Simulation summary

According to r2SCAN+rVV10, a-Zr–Si–O (22.7 at.% Zr, 10.7 at.% Si and 66.7 at.% O) (remark: a learned potential made the glass) has a density of 4.461 g/cm³, a Young's modulus of 105 GPa, a mean coordination of the cations of 5.54, a mean bond length of 2.010 Å and a formation energy of -3.40 eV/atom.